CaMgIn2 in P4/mmm was studied in DFT-r2SCAN, where its Ca 3d projected DOS at the Fermi level (states/eV per Ca atom) equals 0.55, its In 5s projected DOS at the Fermi level (states/eV per In atom) equals 0.050 and its In 5p projected DOS at the Fermi level (states/eV per In atom) equals 0.50.
Within DFT-r2SCAN, V4O9 in Pnma is found to have a T_Curie of 197 K, a TMF of 392 K, a Weiss constant θ of 355 K and a bandwidth of spin-wave excitations of 607 meV.
Within DFT-r2SCAN, Y3Rh2Ir in P-3m1 is found to have a real relative permittivity (n² − k²) at 633 nm of -6.5 and an imaginary permittivity ε″ at 633 nm of 9.5.
A Lu dopant on a Ba site in Ba2LaRuO6 in R-3 (1 of 6 replaced) was studied in r²SCAN+D3(BJ) (remark: not the ground state), where its total magnetic moment per cell equals 8 μB and its max. atomic spin moment ms equals 1.699 μB.
Within DFT-r2SCAN, SrScMg2 in P4/mmm is found to have a zz component of the Sr electric-field-gradient tensor in its principal axis system of -4.21 ×10²¹ V/m², a Sr-site field-gradient asymmetry parameter of 0.00, a magnitude of the Sr quadrupole coupling constant of 31.0 MHz, a highest ν_NQR(Sr) of 5.17 MHz, a zz component of the Sc electric-field-gradient tensor in its principal axis system of 2.39 ×10²¹ V/m² and a Sc-site field-gradient asymmetry parameter of 0.00.
Within DFT-r2SCAN, HfTa2Nb in Immm is found to have an average Hf Bader charge of 0.86 e, an average Ta Bader charge of -0.31 e and an average Nb Bader charge of -0.23 e.
Within DFT-r2SCAN, FeAl in Imma (+3% biaxial strain in the (001) plane) is found to have a magnetic moment per atom of 1.1 Bohr magnetons per atom.
Holes in BaAu2SnSeS3 in P1 was studied in HSE06 + spin-orbit coupling, where its Seebeck coefficient S at room temperature and doping concentration 1e+18 cm⁻³ equals 432 uV/K, its Seebeck coefficient S at room temperature and doping concentration 1e+19 cm⁻³ equals 239 uV/K and its Seebeck coefficient S at room temperature and doping concentration 1e+20 cm⁻³ equals 80 uV/K.
Within DFT-r2SCAN, BeZn3Te4 in Pm is found to have an average Be-site bond length (4 nearest neighbors) of 2.498 Å.
Within r²SCAN+rVV10, Pnma IrGe(001)/P4/nmm WO3(001) (remark: this method failed a lab check: work of separation) is found to have a work of separation of 0.814 J m-2.
Within derived from HSE06, and from the study of self-trapping (r²SCAN, with the carrier's self-interaction removed), with any spin-orbit correction, SrTaSbO6 in P312 is found to have a calculated energy gap, corrected for any spin-orbit coupling, minus the depth of the self-trapped electron state below the CBM of 3.37 eV.
MgNiGeO4 in Imma was studied in r²SCAN+U, where its CBM effective mass equals 0.36 m₀.
Within CHGNet 0.3.0+D3(BJ) (machine-learned potential), InBiNb2O8 in I-4 is found to have an average volume per atom of 13 Å^3/atom.
TaNi2Pt in I-4m2 was studied in DFT-r2SCAN, where its shear modulus equals 103 GPa, its E-modulus equals 272 GPa, its Poisson's ratio ν equals 0.32, its density equals 15.4 g/cm3, its bulk modulus B equals 259 GPa and its AU equals 0.79.
Within DFT-HSE06, a defect pair of a N dopant on an O site and an interstitial H atom in bixbyite In2O3 in Ia-3 is found to have a net spin magnetic moment ms at defect charge +3 of 1 μB and a net spin magnetic moment ms at defect charge 0 of 0 μB.
GdZr2F11 in Ibam was studied in DFT-r2SCAN, where its Gd magnetic moment equals 6.88 μB.
Within HSE12s, Hf2MnAu in P4/mmm is found to have a Debye temperature (elastic) of 292.4 K.
CdZn4Se4Te in Cm was studied in DFT-r2SCAN (remark: doubtful: it includes the strain energy of another functional's geometry), where its formation energy from the elements equals -0.8 eV per atom.
AlGa3P3As in R3m was studied in PET-OMat-S (machine-learned potential), where its wavenumber of the lowest-lying optical phonon at the Brillouin zone centre (negative if imaginary) equals 61.85 cm^-1.
TlBa2BiS5 in Cmc21 was studied in DFT-HSE06, where its calculated minimum direct band gap equals 1.68 eV, its calculated band-gap energy (incl. SOC) equals 1.21 eV and its calculated SOC-corrected minimum direct gap equals 1.65 eV.
Within r²SCAN+U, SrNi2Sn2O7 in I4/mmm is found to have a hole effective mass mh* in the (001) plane of 1.3 m₀.
NaCu3TiS4 in P-43m was studied in TASK, where its calculated Eg (direct) equals 2.352 eV.
AgInGeSe4 in I-4 was studied in r²SCAN and r²SCAN+rVV10, where its maximum Pockels coefficient r_max equals 6.58 pm/V, its max. electro-optic FOM (n³r) equals 145 pm/V and its highest n³r normalized by the relative permittivity in the field direction equals 13.7 pm/V.
Within DFT-r2SCAN, the 189Os Mössbauer spectrum of Bi3OsO8 in P-1 is found to have an Os IS (vs. 189Ir source) of -1.57 mm/s.
tetragonal zircon BiVO4 was studied in TASK, where its calculated bandgap equals 3.1 eV.
The (001) face of BiScO4 in P2/c (terminated by a half layer of O over a half layer of O and BiSc, from the bulk band edges) was studied in DFT-HSE06, where its surface IP equals 8.3 eV.
Cs2NaYI6 in Fm-3m was studied in r²SCAN+rVV10, where its conduction-band density-of-states effective mass equals 4.2 m₀, its NC (300 K) equals 2.2e+20 cm⁻³, its energy distance from the lowest conduction band to the next equals 0.00 eV, its hole mass equals 1.3 m₀, its density of states effective mass of holes equals 5.2 m₀ and its valence-band effective DOS at room temperature equals 3e+20 cm⁻³.
Within DFT-r2SCAN, the (20-25) face of Hf2VIr3 in R-3m is found to have a surface energy σ of 2.5 J m-2.
Li3Y2PuS6 in C2/m was studied in DFT-r2SCAN, where its E_hull equals 6 meV/atom, its crystal binding energy relative to isolated atoms equals 4.88 eV per atom, its density equals 4.22 g/cm3 and its ΔEf with SOC equals -2.043 eV per atom.
Conduction electrons in B1 CsBr was studied in HSE06 + spin-orbit coupling, where its Seebeck coefficient S at T = 600 K and doping concentration 1e+18 cm⁻³ equals -458 uV/K, its Seebeck coefficient S at T = 600 K and doping concentration 1e+19 cm⁻³ equals -264 uV/K and its Seebeck coefficient S at T = 600 K and doping concentration 1e+20 cm⁻³ equals -101 uV/K.
Sc3Al2N5 in I-4m2 was studied in MGGAC, where its orientationally averaged effective hole mass (harmonic average) equals 1.944 m₀.
Within DFT-r2SCAN, a defect pair of a Cl dopant on a S site and a Nb dopant on a Mo site in molybdenite (MoS2) in P63/mmc is found to have a (0/1-) level relative to the valence band maximum of 1.11 eV.